Computed values

Task: estimate the LDA (VWN) result for tetragonal TiAlCu2 in P4mm, tetragonal.
Answer: density of states N(E) averaged over approximately EF ± 0.2 eV 0.633 states/eV per atom and mean Fermi velocity ⟨vF⟩ 3.749 10⁵ m/s

Task: estimate the the Bethe-Salpeter equation (on r²SCAN's bands) result for monoclinic fergusonite lutetium niobate.
Answer: BSE binding energy of the lowest singlet exciton 1.015 eV, energy of the first bright exciton relative to the lowest singlet exciton 479 meV, splitting between the lowest singlet and the first non-dark singlet 79 meV, total oscillator strength of the lowest bright exciton 0.29 per nm³, oscillator strength of the first bright exciton along its strongest polarization direction 0.9 per nm³ and exciton singlet–triplet splitting 141.1 meV

Task: estimate the r²SCAN+U result for monoclinic iron(II) fluoride (FeF2) in C2/m, monoclinic.
Answer: magnetic moment 0.27 μ_B/atom
In experiments on FeF2 (amorphous), the saturation moment per atom is 1.3 μB (film, approximate; saturated at high field, below 21 K, magnetization).

Q: What does HSE06 give for tetragonal InSn2I5 in I4/mcm, tetragonal?
A: The calculated band-gap energy is 1.95 eV.

Task: estimate the derived from G0W0 from r²SCAN result for orthorhombic WMoSe4 in Pmm2, orthorhombic (start: r²SCAN).
Answer: calculated absolute deviation of the G₀W₀ quasiparticle gap from 1.7 eV 0.12 eV

Task: estimate the PET-OMAD-S (machine-learned potential) result for rhombohedral NbV2B6 in R-3m, rhombohedral.
Answer: ΔHf -0.76 eV/atom

Task: estimate the HSE06 result for monoclinic Sr4NI5 in C2/m, monoclinic.
Answer: calculated band-gap energy 3.11 eV

Task: estimate the GFN1-xTB (tight binding) result for NiSi2 in Fm-3m (+4.5% shear strain between [001] and [110]).
Answer: frequency of the lowest Γ-point optical mode (negative values denote imaginary frequencies) 157.4 cm^-1